Computed values

Within r2SCAN meta-GGA, Y5Zn (space group C2/m) is found to have an E_form of -0.08 eV atom⁻¹.
Within r2SCAN meta-GGA, a neutral missing rhodium atom (V_Rh) in Sr3YRhO6 (space group R-3c) (rhodium-rich environment) is found to have a defect formation energy (no ionic relaxation) of 7.14 eV.
YTiSbO6 (space group P312) was studied in r2SCAN meta-GGA, where its average phonon frequency of the Y atoms equals 163 cm^-1, its average phonon frequency of the Ti atoms equals 308 cm^-1, its average phonon frequency of the Sb atoms equals 235 cm^-1 and its average phonon frequency of the O atoms equals 450 cm^-1.
Within HSE06 on a learned potential's paths, migration of the aluminum vacancy in In3AlSb4 (space group P-43m) (ion charge: 3, path: the easiest) is found to have a diffusion barrier along a path using only the mobile ion's own lattice sites of 2.52 eV.